First-principles data

r2SCAN meta-GGA run on Ta-Nb compound Ta11Nb5 in Pm, monoclinic finished: elastic constant C44 = 55.3 GPa, elastic constant C55 = 54.7 GPa, elastic constant C66 = 54.0 GPa, elastic constant C15 = -0.1 GPa, elastic constant C25 = 0.1 GPa, elastic constant C35 = -0.1 GPa
r2SCAN meta-GGA run on barium neodymium gallium oxide (BaNdGaO4) in P212121, orthorhombic finished: elastic constant C11 = 217 GPa, elastic constant C12 = 47.0 GPa, elastic constant C13 = 77.4 GPa, elastic constant C22 = 157 GPa, elastic constant C23 = 85.7 GPa, elastic constant C33 = 219 GPa
r2SCAN+rVV10 run on C7H17Br2MnNO4 in P21, monoclinic finished: elastic constant C11 = 22.5 GPa, elastic constant C12 = 10.4 GPa, elastic constant C13 = 11.7 GPa, elastic constant C22 = 28.7 GPa, elastic constant C23 = 8.5 GPa, elastic constant C33 = 20.7 GPa
r2SCAN meta-GGA run on Sc4Co in I4/m finished: elastic constant C11 = 94.4 GPa, elastic constant C12 = 47.1 GPa, elastic constant C13 = 38.0 GPa, elastic constant C33 = 138 GPa, elastic constant C44 = 42.2 GPa, elastic constant C66 = 37.0 GPa
r2SCAN meta-GGA run on Sr2LaRh9 in R-3m finished: elastic constant C11 = 202 GPa, elastic constant C12 = 111 GPa, elastic constant C13 = 92.3 GPa, elastic constant C33 = 241 GPa, elastic constant C44 = 41.7 GPa, elastic constant C14 = 15.4 GPa
r2SCAN meta-GGA run on MnFeCoSi in F-43m finished: elastic constant C11 = 352 GPa, elastic constant C12 = 181 GPa, elastic constant C44 = 178 GPa
r2SCAN meta-GGA run on Ag2SnAsSe4 in P1, triclinic finished: elastic constant C44 = 19.7 GPa, elastic constant C55 = 16.5 GPa, elastic constant C66 = 24.0 GPa, elastic constant C14 = 7.7 GPa, elastic constant C15 = 1.6 GPa, elastic constant C16 = 7.1 GPa
r2SCAN+U run on Na2SrMnV2O8 in P21/c, monoclinic finished: elastic constant C11 = 130 GPa, elastic constant C12 = 40.3 GPa, elastic constant C13 = 45.0 GPa, elastic constant C22 = 103 GPa, elastic constant C23 = 54.4 GPa, elastic constant C33 = 148 GPa
r2SCAN meta-GGA run on calcium scandium titanium oxide (CaSc2TiO6) in R3, rhombohedral finished: elastic constant C15 = 14.2 GPa
r2SCAN meta-GGA run on Ca7Rh20B14 in Fmmm finished: elastic constant C44 = 95.0 GPa, elastic constant C55 = 95.4 GPa, elastic constant C66 = 96.8 GPa
r2SCAN meta-GGA run on scandium tantalum phosphide (ScTaP2) in R3m, rhombohedral finished: elastic constant C11 = 248 GPa, elastic constant C12 = 80.5 GPa, elastic constant C13 = 101 GPa, elastic constant C33 = 259 GPa, elastic constant C44 = 118 GPa, elastic constant C14 = -20.8 GPa
r2SCAN meta-GGA run on Cu-Ag-Au compound Cu2Ag3Au3 in Immm, orthorhombic finished: elastic constant C44 = 50.5 GPa, elastic constant C55 = 50.1 GPa, elastic constant C66 = 35.8 GPa